DFT results

Within r2SCAN, CaNi4B4 (P4_2/n) is found to have an electrons per atom (filled shells, Ni 3d) of 8.7, a band centre from the Fermi level (filled shells, Ni 3d) of -2.85 eV, an electrons per atom (filled shells, B 2p) of 2.8 and a band centre from the Fermi level (filled shells, B 2p) of -4.51 eV. Within r2SCAN, Sr2NiAuAs2 (P-6m2) is found to have an electrons per atom (filled shells, As 4p) of 4.4 and a band centre from the Fermi level (filled shells, As 4p) of -2.78 eV. Within r2SCAN, ordered Mg0.125Cd0.875O (P3m1) is found to have an electrons per atom (filled shells, Cd 4d) of 9.9, a band centre from the valence band top (filled shells, Cd 4d) of -6.44 eV, an electrons per atom (filled shells, O 2p) of 5.4 and a band centre from the valence band top (filled shells, O 2p) of -1.87 eV. C10H12BrNO2 (P2_1) was studied in r2SCAN+rVV10, where its electrons per atom (filled shells, C 2p) equals 2.7, its band centre from the valence band top (filled shells, C 2p) equals -5.07 eV, its electrons per atom (filled shells, H 1s) equals 0.7, its band centre from the valence band top (filled shells, H 1s) equals -5.60 eV, its electrons per atom (filled shells, O 2p) equals 4.5 and its band centre from the valence band top (filled shells, O 2p) equals -3.65 eV. Cs2Hg3I8·H2O (Cm) was studied in r2SCAN+rVV10, where its electrons per atom (filled shells, H 1s) equals 0.4, its band centre from the valence band top (filled shells, H 1s) equals -7.52 eV, its electrons per atom (filled shells, I 5p) equals 5.5 and its band centre from the valence band top (filled shells, I 5p) equals -1.27 eV. Within r2SCAN+rVV10, RbTl2BSe3 (P2_1/m) is found to have an electrons per atom (filled shells, Se 4p) of 4.5 and a band centre from the valence band top (filled shells, Se 4p) of -2.25 eV. Gd3CmZr4O14 (R-3m) was studied in r2SCAN, where its electrons per atom (filled shells, Gd 5d) equals 1.1, its band centre from the valence band top (filled shells, Gd 5d) equals -3.29 eV, its electrons per atom (filled shells, Gd 4f) equals 7.1, its band centre from the valence band top (filled shells, Gd 4f) equals -3.34 eV, its electrons per atom (filled shells, Cm 6d) equals 1.1 and its band centre from the valence band top (filled shells, Cm 6d) equals -3.35 eV. Ba5PtAg2O (Cmc2_1) was studied in r2SCAN, where its electrons per atom (filled shells, Ba 5p) equals 5.9, its band centre from the Fermi level (filled shells, Ba 5p) equals -14.13 eV, its electrons per atom (filled shells, Pt 5d) equals 9.5, its band centre from the Fermi level (filled shells, Pt 5d) equals -2.97 eV, its electrons per atom (filled shells, Ag 4d) equals 9.9 and its band centre from the Fermi level (filled shells, Ag 4d) equals -4.83 eV. Within r2SCAN+rVV10, Rb3AuTe2 (R-3c) is found to have an electrons per atom (filled shells, Te 5p) of 5.1 and a band centre from the valence band top (filled shells, Te 5p) of -0.85 eV. Within r2SCAN, La2Ni7Al12 (P-6) is found to have an electrons per atom (filled shells, Al 3p) of 2.3 and a band centre from the Fermi level (filled shells, Al 3p) of -3.70 eV. Within r2SCAN, YNi2IrB (P4/mmm) is found to have an electrons per atom (filled shells, B 2p) of 2.8 and a band centre from the Fermi level (filled shells, B 2p) of -4.84 eV. Within r2SCAN, BiAsO4 (P2_1/c) is found to have an electrons per atom (filled shells, Bi 6s) of 1.9, a band centre from the valence band top (filled shells, Bi 6s) of -7.81 eV, an electrons per atom (filled shells, Bi 6p) of 1.2, a band centre from the valence band top (filled shells, Bi 6p) of -3.76 eV, an electrons per atom (filled shells, As 4s) of 0.5 and a band centre from the valence band top (filled shells, As 4s) of -8.25 eV. Within r2SCAN+rVV10, C28H20Cl6FeN4 (P-1) is found to have an electrons per atom (filled shells, N 2p) of 3.4, a band centre from the valence band top (filled shells, N 2p) of -3.82 eV, an electrons per atom (filled shells, H 1s) of 0.7, a band centre from the valence band top (filled shells, H 1s) of -6.77 eV, an electrons per atom (filled shells, Fe 3d) of 6.7 and a band centre from the valence band top (filled shells, Fe 3d) of -0.58 eV. C17H12FN3OS2 (P-1) was studied in r2SCAN+rVV10, where its electrons per atom (filled shells, C 2p) equals 2.7, its band centre from the valence band top (filled shells, C 2p) equals -5.11 eV, its electrons per atom (filled shells, H 1s) equals 0.7, its band centre from the valence band top (filled shells, H 1s) equals -5.87 eV, its electrons per atom (filled shells, O 2p) equals 4.6 and its band centre from the valence band top (filled shells, O 2p) equals -3.97 eV. AuSbSe (C2/c) was studied in r2SCAN+rVV10, where its electrons per atom (filled shells, Se 4p) equals 4.5 and its band centre from the valence band top (filled shells, Se 4p) equals -3.37 eV. Cs2K3TlI6 (C2/m) was studied in r2SCAN+rVV10, where its electrons per atom (filled shells, Cs 5p) equals 6.0, its band centre from the valence band top (filled shells, Cs 5p) equals -7.20 eV, its electrons per atom (filled shells, K 3p) equals 6.0, its band centre from the valence band top (filled shells, K 3p) equals -12.59 eV, its electrons per atom (filled shells, Tl 6s) equals 2.0 and its band centre from the valence band top (filled shells, Tl 6s) equals -3.72 eV. Within r2SCAN, AgIn2Ga2 (Ibam) is found to have an electrons per atom (filled shells, Ga 4s) of 1.3, a band centre from the Fermi level (filled shells, Ga 4s) of -5.99 eV, an electrons per atom (filled shells, Ga 4p) of 2.1 and a band centre from the Fermi level (filled shells, Ga 4p) of -3.12 eV. Within r2SCAN, CeCuSi (P63/mmc) is found to have an electrons per atom (filled shells, Si 3p) of 3.2 and a band centre from the Fermi level (filled shells, Si 3p) of -2.18 eV. Within r2SCAN, Ba6Pt2Zn (P-31m) is found to have an electrons per atom (filled shells, Ba 5p) of 6.0, a band centre from the Fermi level (filled shells, Ba 5p) of -14.36 eV, an electrons per atom (filled shells, Pt 5d) of 9.5, a band centre from the Fermi level (filled shells, Pt 5d) of -3.03 eV, an electrons per atom (filled shells, Zn 3d) of 10 and a band centre from the Fermi level (filled shells, Zn 3d) of -7.40 eV. Au6InO8Cl (Fm-3m) was studied in r2SCAN, where its electrons per atom (filled shells, Au 5d) equals 9.1, its band centre from the Fermi level (filled shells, Au 5d) equals -4.36 eV, its electrons per atom (filled shells, In 5s) equals 0.7, its band centre from the Fermi level (filled shells, In 5s) equals -6.28 eV, its electrons per atom (filled shells, In 5p) equals 0.7 and its band centre from the Fermi level (filled shells, In 5p) equals -5.11 eV. Pt5Ga2Al (Pbam) was studied in r2SCAN, where its electrons per atom (filled shells, Pt 5d) equals 9.0, its band centre from the Fermi level (filled shells, Pt 5d) equals -3.91 eV, its electrons per atom (filled shells, Ga 4s) equals 1.1, its band centre from the Fermi level (filled shells, Ga 4s) equals -7.87 eV, its electrons per atom (filled shells, Ga 4p) equals 2.2 and its band centre from the Fermi level (filled shells, Ga 4p) equals -5.24 eV. Ac2BiH3 (C2/m) was studied in r2SCAN, where its electrons per atom (filled shells, Ac 6d) equals 1.9, its electrons per atom (filled shells, Ac 5f) equals 0.4, its band centre from the valence band top (filled shells, Ac 5f) equals -2.39 eV, its electrons per atom (filled shells, Bi 6s) equals 1.5, its band centre from the valence band top (filled shells, Bi 6s) equals -9.83 eV and its electrons per atom (filled shells, Bi 6p) equals 3.7. Ra2CmMoO6 (I4/mmm) was studied in r2SCAN+U, where its electrons per atom (filled shells, Cm 6d) equals 1.4, its band centre from the valence band top (filled shells, Cm 6d) equals -4.40 eV, its electrons per atom (filled shells, Cm 5f) equals 7.1, its band centre from the valence band top (filled shells, Cm 5f) equals -1.79 eV, its electrons per atom (filled shells, Mo 4d) equals 3.5 and its band centre from the valence band top (filled shells, Mo 4d) equals -4.94 eV. Within r2SCAN+U, Ni2NbBO6 (Pnma) is found to have an electrons per atom (filled shells, Ni 3d) of 8.2, a band centre from the valence band top (filled shells, Ni 3d) of -2.42 eV, an electrons per atom (filled shells, Nb 4d) of 2.5, a band centre from the valence band top (filled shells, Nb 4d) of -4.04 eV, an electrons per atom (filled shells, B 2p) of 0.9 and a band centre from the valence band top (filled shells, B 2p) of -5.58 eV. Ba3Te2O9 (P63/mmc) was studied in r2SCAN, where its electrons per atom (filled shells, O 2p) equals 5.1 and its band centre from the valence band top (filled shells, O 2p) equals -1.86 eV. Bi6SbO12 (R-3) was studied in r2SCAN, where its electrons per atom (filled shells, Bi 6s) equals 1.7, its band centre from the Fermi level (filled shells, Bi 6s) equals -8.07 eV, its electrons per atom (filled shells, Bi 6p) equals 1.3, its band centre from the Fermi level (filled shells, Bi 6p) equals -3.68 eV, its electrons per atom (filled shells, Sb 5s) equals 0.7 and its band centre from the Fermi level (filled shells, Sb 5s) equals -7.98 eV. Within r2SCAN+U, Ba3MnSb2O9 (C2/c) is found to have an electrons per atom (filled shells, Ba 5p) of 5.9, a band centre from the valence band top (filled shells, Ba 5p) of -11.99 eV, an electrons per atom (filled shells, Mn 3d) of 5.1, a band centre from the valence band top (filled shells, Mn 3d) of -2.22 eV, an electrons per atom (filled shells, Sb 5s) of 0.7 and a band centre from the valence band top (filled shells, Sb 5s) of -8.87 eV. Within r2SCAN+rVV10, NaSr3Sb2H (Immm) is found to have an electrons per atom (filled shells, Sb 5s) of 1.8, a band centre from the valence band top (filled shells, Sb 5s) of -8.07 eV, an electrons per atom (filled shells, Sb 5p) of 5.0, a band centre from the valence band top (filled shells, Sb 5p) of -1.19 eV, an electrons per atom (filled shells, H 1s) of 1.6 and a band centre from the valence band top (filled shells, H 1s) of -3.76 eV. Zr12Zn3Al (P4/mmm) was studied in r2SCAN, where its electrons per atom (filled shells, Zr 4d) equals 3.2, its band centre from the Fermi level (filled shells, Zr 4d) equals -1.38 eV, its electrons per atom (filled shells, Zn 3d) equals 9.9, its band centre from the Fermi level (filled shells, Zn 3d) equals -6.76 eV, its electrons per atom (filled shells, Al 3p) equals 2.5 and its band centre from the Fermi level (filled shells, Al 3p) equals -2.17 eV. V6O13 (C2/m) was studied in r2SCAN+U, where its electrons per atom (filled shells, V 3d) equals 2.9, its band centre from the Fermi level (filled shells, V 3d) equals -4.42 eV, its electrons per atom (filled shells, O 2p) equals 4.8 and its band centre from the Fermi level (filled shells, O 2p) equals -4.35 eV. La2AuP2O (C2/m) was studied in r2SCAN, where its electrons per atom (filled shells, P 3p) equals 3.8, its band centre from the Fermi level (filled shells, P 3p) equals -3.32 eV, its electrons per atom (filled shells, O 2p) equals 4.7 and its band centre from the Fermi level (filled shells, O 2p) equals -4.49 eV. RbAm2SbS8 (Cm) was studied in r2SCAN+rVV10, where its electrons per atom (filled shells, Rb 4p) equals 6.0, its band centre from the Fermi level (filled shells, Rb 4p) equals -10.30 eV, its electrons per atom (filled shells, Am 6d) equals 2.2, its electrons per atom (filled shells, Am 5f) equals 6.3, its band centre from the Fermi level (filled shells, Am 5f) equals -1.29 eV and its electrons per atom (filled shells, Sb 5s) equals 1.7.